Simulation summary

crystal; space group; functional; result
MnCuTeO₆; Pc; r2SCAN+U; "calculated minimum direct energy gap 0.79 eV; calculated electronic band gap Eg with SOC included 0.41 eV"
Ti₂NiAg₂Se₆; P-31m; r2SCAN meta-GGA; calculated minimum direct energy gap 0.53 eV